Q: What does PBEsol give for MgHgSeTe (R3m)?
A: The unit cell volume (hexagonal axes) is 365.7 Å³ and the number of formula units Z is 3.

Task: estimate the r2SCAN result for Y3InN (Pm-3m).
Answer: unit cell volume (5 atoms) 111.3 Å³ and volume per atom 22.26 Å³

Task: estimate the r2SCAN result for KZnCrO3 (R3m).
Answer: unit cell volume (hexagonal axes) 430.2 Å³ and number of formula units Z 6

Q: What does AM05 give for Hg3Zn2Te5 (Cm)?
A: The unit cell volume is 630.7 Å³ and the number of formula units Z is 2.

Task: estimate the PBEsol+U result for anatase titanium dioxide.
Answer: unit cell volume 139.1 Å³, number of atoms in the cell 12 and volume per atom 11.59 Å³

Task: estimate the PBE result for Li2NiZrO4 (C2/m).
Answer: unit cell volume (16 atoms) 161.1 Å³

Task: estimate the r2SCAN result for HfRu5Ga4 (P4/mmm).
Answer: unit cell volume (10 atoms) 141.9 Å³ and volume per atom 14.19 Å³

Task: estimate the r²SCAN+rVV10 result for Cs10Po4Se (I4/m).
Answer: unit cell volume (30 atoms) 1759 Å³ and volume per atom 58.64 Å³